Calculated properties

rhombohedral VCrF6 (space group R-3, No. 148)
functional: CHGNet 0.3.0 (machine-learned potential)
unit cell volume (hexagonal axes): 314.2 Å³
number of atoms in the cell: 24
volume per atom: 13.09 Å³

TaNbCTe2 (space group C2/m)
functional: HSE06+D3(BJ)
volume of the unit cell: 370.4 Å³
number of atoms in the cell: 20
volume per atom: 18.52 Å³

cubic Li2AgSn (space group Fm-3m, No. 225)
functional: LDA
volume of the conventional unit cell (16 atoms): 250.8 Å³
volume per atom: 15.68 Å³

Ba2ZrSnO6 (space group Fm-3m)
functional: r2SCAN+SOC
volume of the unit cell: 578.2 Å³
number of formula units Z: 4

cubic BaCa7F16 (space group Fm-3m, No. 225)
functional: r2SCAN
cell volume: 1361 Å³
number of formula units Z: 4
volume per atom: 14.18 Å³

tetragonal BaLaMn2S5 (space group P4/mmm, No. 123)
functional: PBEsol
cell volume V (9 atoms): 192.7 Å³
volume per atom: 21.41 Å³

2H-NbS2
functional: rVV10
volume of the conventional unit cell (Z = 2): 121.1 Å³
volume per atom: 20.19 Å³

triclinic Co4PdPt5Ni2 (space group P1, No. 1)
functional: EAM (force field)
conventional cell volume: 155.1 Å³
number of formula units Z: 1
volume per atom: 12.92 Å³

Hf2AlC MAX phase (space group P6_3/mmc, No. 194)
functional: PET-MAD-S 1.6 (machine-learned potential)
unit-cell volume: 130.5 Å³
number of formula units Z: 2

ferroelectric perovskite CdTiO3 (space group Pna2_1, No. 33)
functional: PET-OMat-S (machine-learned potential)
cell volume (20 atoms): 230.0 Å³

trigonal BaAlGeH (space group P3m1, No. 156)
functional: PET-OMAD-S (machine-learned potential)
volume of the unit cell (4 atoms): 83.04 Å³

Sn2BO3Br (space group P321)
functional: vdW-DF3-opt2
unit-cell volume (7 atoms): 135.6 Å³